Simulation summary

1. Ge₂O₈PaTb (space group I4̄m2, no. 119): r²SCAN electron effective mass along c 15 m0
2. ordered Cs₀.₅Rb₁.₅ZnH₄ (space group P3̄m1, no. 164): r²SCAN ab-plane effective electron mass 0.84 m0, electron effective mass along c 0.63 m0
3. CsCaBi (space group P4/nmm): r²SCAN+rVV10 ab-plane effective electron mass 0.19 m0, electron effective mass along c 0.22 m0
4. KAlWO5 (space group C2/c): r²SCAN m_e* at 5° from c 0.72 m0, m_e* at 5° from the (100) plane normal 5.6 m0, electron effective mass along b 20 m0
5. Li₂O₃Po (space group Cmme, no. 67): r²SCAN+rVV10 electron effective mass along b 0.70 m0, electron effective mass along c 1.1 m0, electron effective mass along [100] 3.0 m0
6. Rb3La2YS6 (space group C2/m): r²SCAN+rVV10 electron effective mass along b 0.62 m0, m_e* at 5° from the (100) plane normal 0.63 m0, m_e* at 5° from c 0.70 m0
7. C₁₁H₁₀Br₂O₂ (space group P1̄, no. 2): r²SCAN+rVV10 effective mass m_n* for electrons 13° away from [011] 4.3 m0, effective mass m_n* for electrons 21° away from [11̄1] 6.5 m0, effective mass m_n* for electrons 20° away from [111̄] 14 m0
8. indium tungsten oxide InWO₄ (space group P2₁/c, no. 14): r²SCAN+U m_e* at 4° from c 0.87 m0, electron effective mass along b 1.6 m0, m_e* at 4° from the (100) plane normal 4.2 m0